* VFeCoPt (Pmmm): PBEsol+DMFT coefficient of the T-linear term in the electronic heat capacity 16.520 mJ/(mol K²)
* trigonal Sc4CBi2N (#164): r2SCAN convex hull distance ΔE_hull 117 meV per atom, cohesive energy E_c 5.16 eV per atom, density of states at the Fermi level 0.46 per eV per atom, band value of the electronic specific heat coefficient 8.72 mJ/(mol K²), ρ 7.09 g/cc, SOC-corrected formation energy -1.015 eV per atom
* trigonal VMoN (#157), constrained to the TiMoN lattice: PBEsol+DMFT coefficient of the T-linear term in the electronic heat capacity 8.172 mJ/(mol K²)
* tetragonal Pt4Ni4Ga (#139), (110)-oriented surface, film 11.1 angstroms in thickness: PBEsol+DMFT coefficient of the T-linear term in the electronic heat capacity 63.522 mJ/(mol K²)
* monoclinic Y2Cu2P3 (#12): r2SCAN convex hull distance ΔE_hull 35 meV per atom, cohesive energy E_c 4.84 eV per atom, density of states at the Fermi level 0.05 per eV per atom, band value of the electronic specific heat coefficient 0.77 mJ/(mol K²), ρ 5.26 g/cc
* cubic La21Mn8C12Sb7 (#225): r2SCAN convex hull distance ΔE_hull 0.0 meV per atom, cohesive energy E_c 5.24 eV per atom, density of states at the Fermi level 0.50 per eV per atom, band value of the electronic specific heat coefficient 56.6 mJ/(mol K²), ρ 6.31 g/cc, SOC-corrected formation energy -0.707 eV per atom
* Sc8Au2C3N3 (P-3m1): r2SCAN convex hull distance ΔE_hull 114 meV per atom, cohesive energy E_c 5.91 eV per atom, density of states at the Fermi level 0.46 per eV per atom, band value of the electronic specific heat coefficient 17.4 mJ/(mol K²), ρ 6.09 g/cc, SOC-corrected formation energy -1.148 eV per atom
* tetragonal InAlBi2 (#122): r2SCAN+rVV10, harmonic, at constant volume constant-volume heat capacity at 298 K (r2SCAN, harmonic approximation) 95.2 J/(mol K)